DFT results

r²SCAN run on Ca3Hg4Po (R-3m) finished: root mean square Fermi velocity = 5.77 10⁵ m/s, plasma frequency anisotropy ωp,mid/ωp,min = 7.5
r²SCAN run on YPtGe (yttrium platinum germanide) (Pnma) finished: root mean square Fermi velocity = 5.57 10⁵ m/s, ωp,max/ωp,min = 1.38
r²SCAN run on Ca4Ga3Te (Cmcm) finished: root mean square Fermi velocity = 3.77 10⁵ m/s, plasma frequency anisotropy ωp,mid/ωp,min = 3.7
r²SCAN run on VW2B4 (Immm) finished: root mean square Fermi velocity = 5.65 10⁵ m/s
r2SCAN+rVV10 run on Sr3Hg6Cd5Te2 (strontium mercury cadmium telluride) (R-3m) finished: root mean square Fermi velocity = 7.93 10⁵ m/s, resistivity × mean free path (ρλ) = 26.8 10⁻¹⁶ Ω m², ρ0λ along the optimal transport axis = 18.0 10⁻¹⁶ Ω m², plasma frequency maximized over polarization directions = 4.86 eV, difference between the maximum and minimum plasma frequencies = 4.31 eV
r²SCAN run on TaMn2B4 (Immm) finished: root mean square Fermi velocity = 4.75 10⁵ m/s, majority-spin plasma frequency squared minus minority-spin plasma frequency squared = -2.0 eV²
r²SCAN run on La3GeN (Pnma) finished: root mean square Fermi velocity = 2.34 10⁵ m/s
r²SCAN run on intermetallic Ir2FeAl (Fm-3m) finished: root mean square Fermi velocity = 4.59 10⁵ m/s
r²SCAN run on RaW3P3 (P63/m) finished: root mean square Fermi velocity = 2.00 10⁵ m/s
r²SCAN run on orthorhombic YPdAl finished: root mean square Fermi velocity = 4.53 10⁵ m/s
r²SCAN run on LaIrB (lanthanum iridium boride) (Cmce) finished: root mean square Fermi velocity = 3.32 10⁵ m/s
r²SCAN run on CuZr2Te4 (Fd-3m) finished: root mean square Fermi velocity = 3.85 10⁵ m/s
r²SCAN run on intermetallic BaMgGa3 (I-4m2) finished: root mean square Fermi velocity = 6.32 10⁵ m/s, plasma frequency anisotropy ωp,mid/ωp,min = 1.4
r²SCAN run on perovskite NaWO3 finished: root mean square Fermi velocity = 8.26 10⁵ m/s
r²SCAN run on LiMo6S8 (R-3) finished: root mean square Fermi velocity = 2.15 10⁵ m/s, ωp,max/ωp,min = 1.19
r²SCAN run on intermetallic TiPtCu (I4mm) finished: root mean square Fermi velocity = 4.04 10⁵ m/s, plasma frequency anisotropy ωp,mid/ωp,min = 1.2
r²SCAN run on BaW2P2 (Amm2) finished: root mean square Fermi velocity = 2.97 10⁵ m/s
r²SCAN run on antiperovskite Mn3PtN (Pm-3m) finished: root mean square Fermi velocity = 2.80 10⁵ m/s
r²SCAN run on FeAu3 (P4/mmm) finished: root mean square Fermi velocity = 4.34 10⁵ m/s
r²SCAN run on PdPtTe2 (R3m) finished: root mean square Fermi velocity = 8.58 10⁵ m/s, in-plane ⟨ωp⟩ (r2SCAN) = 6.83 eV
r²SCAN run on Y2TaN3 (yttrium tantalum nitride) (C2/m) finished: root mean square Fermi velocity = 6.38 10⁵ m/s
r²SCAN run on ZrSb (Cmcm) finished: root mean square Fermi velocity = 2.35 10⁵ m/s
r²SCAN run on Heusler Ru2NbGa finished: root mean square Fermi velocity = 4.38 10⁵ m/s